Computed values

Q: What does DFT-r2SCAN give for the Mg_i defect in Zr4N5 (space group C2/m, monoclinic)?
A: The change in total cell magnetisation on addition of one magnesium atom is 0.00 μB.